Calculated properties

At the r²SCAN with HSE06 band edges level, Si incorporated on the O sublattice (Si$_{\mathrm{O}}$) in C-type Y$_{2}$O$_{3}$ shows a zero-phonon line for hole capture in charge state +3 of 3.25 eV, an avg. phonon energy (h⁺ capture at q = +3) of 53 meV and a free-to-bound emission peak (radiative hole capture, initial q = +3) of 2.28 eV.
According to r²SCAN+rVV10, CaBaRb$_{2}$Cl$_{6}$ [P2$_{1}$/c] has a formation energy per atom of -2.64 eV atom⁻¹.
At the r²SCAN level, Al$_{3}$PtY$_{2}$ [R$\bar{3}$m] shows a density of states at the Fermi energy of 0.53 per eV per atom.
At the r²SCAN shifted to the HSE06 gap level, Cu$_{2}$PO$_{4}$F [C2/c] shows a photon energy hν at the 1 per micron onset of direct absorption of 3.97 eV, a calculated absorption onset relative to the band gap of 0.01 eV, a photon energy hν at the 10 per micron onset of direct absorption of 4.16 eV, a linear absorption coefficient (direct transitions, 589 nm) of 0.00 per μm and a η$_{max}$ of an ideal 0.5 μm thick solar cell (direct transitions only) of 0.0 %.
According to r²SCAN, Pd diffusing interstitially in α-quartz SiO$_{2}$ (q = +1, unpaired electrons: 1) has a migration energy (E$_{m}$) parallel to [0 0 1] of 0.40 eV and a three-dimensional diffusion barrier (upper limit) of 1.19 eV.
At the r²SCAN level, LiIO3 [Pna21] shows an I quadrupolar coupling magnitude of 886 MHz and a maximum iodine nuclear quadrupole resonance (NQR) frequency of 266 MHz.
At the r²SCAN+rVV10 level, C$_{14}$H$_{18}$Cl$_{2}$N$_{2}$Pd [P$\bar{1}$] shows a ΔE(VB1–VB2) of 0.10 eV.
At the r²SCAN+rVV10 level, AgLaSe$_{2}$ [Pm] shows a ΔE$_{hull}$ of 111 meV per atom, an atomization energy per atom of 4.62 eV atom⁻¹ and a calculated density of 6.56 g/cm3.
At the r²SCAN+U level, cubic perovskite UKO$_{3}$ shows a vib. free energy (50 K) of 45 meV per atom, a vib. free energy (100 K) of 42 meV per atom, a vib. free energy (200 K) of 28 meV per atom, a vib. free energy (298 K) of 4 meV per atom, a vib. free energy (600 K) of -111 meV per atom and a vib. free energy (1000 K) of -320 meV per atom.
At the r²SCAN+rVV10 shifted to the HSE06 gap level, C$_{2}$H$_{12}$F$_{6}$N$_{2}$O$_{6}$P$_{2}$U$_{2}$ [P$\bar{1}$] shows a refractive index at 589 nm at 43° to the c axis of 1.60, a refractive index at 589 nm for light polarized at 37° to b of 1.63 and a refractive index at 589 nm at 48° to the c axis of 1.66.
At the r²SCAN+U shifted to the HSE06 gap level, Ce$_{2}$KBr$_{7}$ [Cmmm] shows a refractive index in the long-wavelength limit of 1.70, an optical dielectric constant of 2.88, an index of refraction at 589 nm of 1.72, an optical anisotropy Δn in the long-wavelength limit of 0.039, a 589 nm birefringence of 0.043 and an Abbe number (ν$_{d}$) of 38.
According to HSE06, Ti vacancy in ScTiSbO6 [P-31c] has a transition level ε(1-/2-) measured from the VBM of 1.64 eV, a transition level ε(1-/2-) measured down from the CBM of 2.80 eV, a transition level ε(2-/4-) measured from the VBM of 2.16 eV and a transition level ε(2-/4-) measured down from the CBM of 2.28 eV.
At the r²SCAN+D3(BJ)-ATM level, Cs3H2F [Fmmm] shows an average ε$_{∞}$ of 2.733 and a mean long-wavelength refractive index of 1.653.
At the r²SCAN+rVV10 level, the neutral Ba vacancy (V$_{\mathrm{Ba}}$) in SnBa$_{2}$Te$_{3}$ [P$\bar{3}$m1] (Ba-rich limit) shows an E$_{f}$ of 5.81 eV.
At the r²SCAN+U level, CoNiMgO$_{4}$ [Imma] shows a density of states at the Fermi energy of 0.070 per eV per atom.
At the r²SCAN level, IrLiRb$_{2}$F$_{6}$ [Fm$\bar{3}$m] shows an electron DOS effective mass of 5.6 m_0, a conduction band effective density of states N$_{c}$ at room temperature of 3.3e+20 per cm³, an energy separation between the two lowest conduction bands of 0.31 eV, an effective mass of a hole (m*$_{h}$) of 8.0 m_0, a m*$_{DOS}$,h of 26 m_0 and a VB effective density of states at room temperature of 3.4e+21 per cm³.
According to r²SCAN, Pd$_{2}$CaSr [Amm2] has an ω$_{p}$ of 2.41 eV, a √⟨v_F²⟩ of 4.22 ×10⁵ m/s, a ρλ of 42.0 ×10⁻¹⁶ Ω m², a lowest plasma frequency ω$_{p}$ of 2.17 eV, a maximum plasma frequency of 2.75 eV and a ρ × λ (best axis) of 30.7 ×10⁻¹⁶ Ω m².
At the RPBE level, NiMn [P4/mmm] (remark: in its own antiferromagnetic order) shows a net magnetic moment μ of 0.00 Bohr magnetons per atom.
At the PBEsol+DMFT at 600 K with a fixed double counting, paramagnetic level, Co$_{7}$Fe [Fm$\bar{3}$m] shows a calculated paramagnetic-phase band gap from dynamical mean-field theory of 0.0 eV, a largest DMFT instantaneous local moment m$_{inst}$ along the spin quantisation axis of 2.44 Bohr magnetons and a largest screened local moment along one axis from paramagnetic DMFT of 1.94 Bohr magnetons.
At the r²SCAN+rVV10 level, BiSrSb [P2$_{1}$/m] shows a R(450 nm) of 50 %, a R(550 nm) of 54 %, a R(633 nm) of 58 % and a R(650 nm) of 58 %.
According to r²SCAN+U, NiFe3V2(PO4)6 [P1] has a ΔE$_{hull}$ of 79 meV per atom and a calculated density of 3.54 g/cm3.
According to r²SCAN+rVV10 shifted to the HSE06 gap, Cs5SbS4Br2 [Amm2] has a photon energy hν at the 1 per micron onset of direct absorption of 3.71 eV, a calculated absorption onset relative to the band gap of 0.13 eV, a photon energy hν at the 10 per micron onset of direct absorption of 4.14 eV, a linear absorption coefficient (direct transitions, 589 nm) of 0.00 per μm and a η$_{max}$ of an ideal 0.5 μm thick solar cell (direct transitions only) of 0.6 %.
At the r²SCAN level, Ga$_{4}$MgCa$_{5}$ [P4/mmm] shows a resistivity–mean free path product along the worst axis of 16.7 ×10⁻¹⁶ Ω m².
At the PET-OMAD-S (machine-learned potential) level, AlGaPSb [P2/m] shows an incompressibility of 54 GPa.
According to r²SCAN, Ag$_{3}$PdSr$_{3}$ [C2/m] has an occupation n_4d per Pd atom of 9.7, a normalized first moment of the occupied Pd 4d projected density of states about E$_{F}$ of -2.39 eV, an occupation n_4d per Ag atom of 9.9 and a normalized first moment of the occupied Ag 4d projected density of states about E$_{F}$ of -4.97 eV.
According to r²SCAN+U+rVV10, CrHP$_{2}$O$_{7}$·7H$_{2}$O [P$\bar{1}$] has an electron effective mass at 20° from the a axis of 25 m_0 and an electron effective mass along a direction 21° from the reciprocal axis c* of 40 m_0.
According to r²SCAN+rVV10, a film of P6$_{3}$/mmc Cr$_{2}$AlC(0001) on R3m InSe(0001) has a minimum atom–atom distance between film and substrate of 2.30 Å and an interfacial dipole energy of -0.501 eV.
According to r²SCAN with HSE06 band edges, CoAl/SiGe(110) (remark: this method failed its lab check) has a Schottky barrier to the conduction band of 0.64 eV and a Schottky barrier to the valence band of 0.40 eV.
At the r²SCAN level, GdLi$_{3}$P$_{2}$ [P$\bar{3}$m1] shows a ΔE to next VB (same spin) of 0.06 eV.
According to r²SCAN, a (110)-oriented InIrFeTi surface [F$\bar{4}$3m] (top layer InIrFeTi, then InIrFeTi) has an E$_{vac}$ − E$_{F}$ of 4.49 eV.
At the r²SCAN with HSE06 band edges level, Pb incorporated on the Bi sublattice (Pb$_{\mathrm{Bi}}$) in monoclinic Bi$_{2}$O$_{3}$ (lattice site 4e (0.02, 0.18, 0.36), growth environment where the defect forms most readily) shows a defect formation energy of the 0 charge state for E$_{F}$ at the valence band edge of 1.07 eV and a defect formation energy of the -1 charge state for E$_{F}$ at the valence band edge of 1.77 eV.
At the r²SCAN level, Cr3FeAl2 [P4mm] shows an interband ε$_{2}$ averaged over 800–2500 nm of 31.